Calculated properties

1. AgZnInTe3 [Cm]: GW (G0W0 from r²SCAN) Z factor at the valence band edge 0.75, QP weight at the CBM 0.78
2. SrAg2SnSe2S2 [C2]: GW (G0W0 from r²SCAN) Z factor at the valence band edge 0.77, QP weight at the CBM 0.79
3. Cu3AsO4 [P-43m, cubic]: GW (G0W0 from HSE06) Z factor at the valence band edge 0.70, QP weight at the CBM 0.80
4. Tl2WCl6 [I4/mmm, tetragonal]: GW (G0W0 from r²SCAN) Z factor at the valence band edge 0.76, QP weight at the CBM 0.75
5. Cu3PO4 (cuprous phosphate) [I-42m, tetragonal]: GW (G0W0 from HSE06) Z factor at the valence band edge 0.74, QP weight at the CBM 0.84
6. BaLaAlO4 [P212121, orthorhombic]: GW (G0W0 from r²SCAN) Z factor at the valence band edge 0.77, QP weight at the CBM 0.83
7. CuGePS [R3m, rhombohedral]: GW (G0W0 from HSE06) Z factor at the valence band edge 0.75, QP weight at the CBM 0.76